Calculations on tetragonal Fr2HgF5 [P4/mmm] with r²SCAN yield an E_form of -2.16 eV atom⁻¹. With revTPSS, we obtain for tetragonal TbB4 (terbium tetraboride) [P4/mbm] an E_form of -0.65 eV atom⁻¹.